{"compound": "La2GaBi4", "space_group": "P-4m2", "method": "r2SCAN+rVV10", "intraband plasma frequency [eV]": 4.27, "Fermi-surface rms average of v_F [×10⁵ m/s]": 9.11, "ρλ [×10⁻¹⁶ Ω m²]": 28.1, "lowest Drude plasma frequency [eV]": 1.07, "largest principal plasma frequency [eV]": 5.18, "ρλ product along the best axis [×10⁻¹⁶ Ω m²]": 19.5}
{"compound": "NbW", "space_group": "Cmmm, orthorhombic", "method": "r²SCAN", "intraband plasma frequency [eV]": 8.13, "Fermi-surface rms average of v_F [×10⁵ m/s]": 8.61, "ρλ [×10⁻¹⁶ Ω m²]": 6.84, "lowest Drude plasma frequency [eV]": 8.10, "largest principal plasma frequency [eV]": 8.18, "ρλ product along the best axis [×10⁻¹⁶ Ω m²]": 6.77}
{"compound": "LaCu10Ag", "space_group": "Pmmm, orthorhombic", "method": "r²SCAN", "intraband plasma frequency [eV]": 4.12, "Fermi-surface rms average of v_F [×10⁵ m/s]": 5.68, "ρλ [×10⁻¹⁶ Ω m²]": 17.2, "lowest Drude plasma frequency [eV]": 3.45, "largest principal plasma frequency [eV]": 5.07, "ρλ product along the best axis [×10⁻¹⁶ Ω m²]": 12.2}
{"compound": "Sc2RuAg3", "space_group": "P4/mmm, tetragonal", "method": "r²SCAN", "intraband plasma frequency [eV]": 5.00, "Fermi-surface rms average of v_F [×10⁵ m/s]": 7.07, "ρλ [×10⁻¹⁶ Ω m²]": 14.7, "lowest Drude plasma frequency [eV]": 4.08, "largest principal plasma frequency [eV]": 6.46, "ρλ product along the best axis [×10⁻¹⁶ Ω m²]": 9.23}
{"compound": "Sn5SbSe4", "space_group": "I4/m, tetragonal", "method": "r2SCAN+rVV10", "intraband plasma frequency [eV]": 3.19, "Fermi-surface rms average of v_F [×10⁵ m/s]": 5.69, "ρλ [×10⁻¹⁶ Ω m²]": 30.7, "lowest Drude plasma frequency [eV]": 2.94, "largest principal plasma frequency [eV]": 3.63, "ρλ product along the best axis [×10⁻¹⁶ Ω m²]": 26.6}
{"compound": "La5Ge2Se2", "space_group": "Cmce, orthorhombic", "method": "r2SCAN+rVV10", "intraband plasma frequency [eV]": 1.87, "Fermi-surface rms average of v_F [×10⁵ m/s]": 2.59, "ρλ [×10⁻¹⁶ Ω m²]": 38.7, "lowest Drude plasma frequency [eV]": 1.53, "largest principal plasma frequency [eV]": 2.07, "ρλ product along the best axis [×10⁻¹⁶ Ω m²]": 31.1}
{"compound": "Mg3Ir3Zn2B", "space_group": "P-62m, hexagonal", "method": "r²SCAN", "intraband plasma frequency [eV]": 3.66, "Fermi-surface rms average of v_F [×10⁵ m/s]": 6.46, "ρλ [×10⁻¹⁶ Ω m²]": 24.7, "lowest Drude plasma frequency [eV]": 3.43, "largest principal plasma frequency [eV]": 4.09, "ρλ product along the best axis [×10⁻¹⁶ Ω m²]": 18.0}
{"compound": "Fe2RhPt4Cu", "space_group": "P4mm, tetragonal", "method": "r²SCAN", "intraband plasma frequency [eV]": 5.98, "Fermi-surface rms average of v_F [×10⁵ m/s]": 5.89, "ρλ [×10⁻¹⁶ Ω m²]": 9.10, "lowest Drude plasma frequency [eV]": 4.38, "largest principal plasma frequency [eV]": 6.64, "ρλ product along the best axis [×10⁻¹⁶ Ω m²]": 7.08}